{"formula": "MgMoN2", "sg": "P63/mmc", "xc": "DFT-PBEsol", "unit cell volume [Å³]": 76.46, "number of atoms in the cell": 8}
{"formula": "Mo₂Mn₂CrFe", "sg": "C2/m, no. 12", "xc": "PET-OMat-S (machine-learned potential)", "unit cell volume (Z = 2) [Å³]": 149.5}
{"formula": "Sr₂ZnMoO₆", "sg": "I4/m, no. 87", "xc": "DFT-PBE", "unit cell volume [Å³]": 255.4, "number of formula units Z": 2, "volume per atom [Å³]": 12.77}
{"formula": "PbGa2Te4", "sg": "I422", "xc": "DFT-r2SCAN", "unit cell volume (14 atoms) [Å³]": 455.3, "volume per atom [Å³]": 32.52}
{"formula": "Ba₃ScAlO₆", "sg": "Cmcm, no. 63", "xc": "rigid-ion Morse (force field)", "unit cell volume (44 atoms) [Å³]": 692.0}
{"formula": "Ge₂Te₃", "sg": "R3̄, no. 148", "xc": "rev-vdW-DF2", "unit cell volume (hexagonal axes, 30 atoms) [Å³]": 983.4, "volume per atom [Å³]": 32.78}
{"formula": "Co₂FeSb₃O₁₂", "sg": "P2₁/c, no. 14", "xc": "r2SCAN+U", "unit cell volume (36 atoms) [Å³]": 393.5}
{"formula": "ordered Ti₂Ga₂.₅Al₀.₅", "sg": "P4/m, no. 83", "xc": "DFT-r2SCAN", "unit cell volume [Å³]": 155.9, "number of atoms in the cell": 10}
{"formula": "Cs₂MnS₂", "sg": "Ibam, no. 72", "xc": "PET-OMat-S+D3(BJ) (machine-learned potential)", "unit cell volume [Å³]": 646.3, "number of atoms in the cell": 20, "volume per atom [Å³]": 32.31}
{"formula": "NiTe (nickel monotelluride)", "sg": "I4/m, no. 87", "xc": "DFT-r2SCAN", "unit cell volume (16 atoms) [Å³]": 319.9, "volume per atom [Å³]": 20.00}
{"formula": "inverse spinel cobalt ferrite", "sg": "P4₁22, no. 91", "xc": "DFT-HSE06", "unit cell volume (28 atoms) [Å³]": 293.7}
{"formula": "LaMnO₃ (lanthanum manganese oxide)", "sg": "R3̄, no. 148", "xc": "DFT-r2SCAN", "remark": "not the ground state", "unit cell volume (hexagonal axes) [Å³]": 360.6, "number of formula units Z": 6}